DFT (PBE) gives GdSiB in P-6m2 an energy of formation of -0.66 eV per atom.
DFT (PBE) predicts that CsNi4Ga2Se2 in P4/mmm (no spin) has an energy of formation of -0.45 eV per atom.
PBE0 predicts that Mg2ZnTeO6 in P1 has an energy of formation of -1.91 eV per atom.
DFT (r2SCAN) predicts that LiSi8 (lithium silicide) in Cm has an energy of formation of 0.07 eV per atom.